Calculated properties

Calculations on Ba₃Pd₃Ga (C2/m) with r2SCAN meta-GGA yield a bulk modulus of 30 GPa.
With r2SCAN meta-GGA, we obtain for Sm₂SCl₄ (C2/c) a frequency of the most intense IR-active phonon of 221 cm-1, an absolute infrared intensity of the most intense band of 404 km/mol, a summed IR intensity ΣI_IR of 1924 km/mol and a highest polar longitudinal optical phonon frequency of 328 cm-1.
Calculations on Sc₂Ti₂O₇ (C2/m) with r2SCANh yield a high-frequency dielectric constant of 4.06, a minimum optical phonon frequency at q = 0 of 107 cm-1 and a maximum zone-center phonon frequency with LO-TO splitting of 1014 cm-1.
With r2SCAN meta-GGA, we obtain for Mg₂CdZn₂S₅ (I4̄m2) a shear modulus of 24 GPa and a modulus of elasticity in tension of 65 GPa.
Calculations on NbMn₄Mg (F4̄3m) with DFT (PBEsol) yield a lowest ω_opt(Γ) (< 0 if imaginary) of 156.8 cm-1.
With r2SCAN meta-GGA, we obtain for the 193Ir Mössbauer spectrum of K3IrF7 (Cm) a δ_IS (Ir, rel. to Ir metal) of -1.64 mm/s.
Calculations on Mn₃SnO₈ (P2) with r2SCAN+U yield a calculated energy band gap of 1.14 eV.
Calculations on Ti₂MoC₃ (Pnma) with r2SCAN meta-GGA yield a shear modulus of 211 GPa, a modulus of elasticity in tension of 507 GPa, a transverse contraction ratio of 0.20, a ρ of 6.21 g/cm^3, a bulk modulus B of 285 GPa and a universal elastic anisotropy index of 0.05.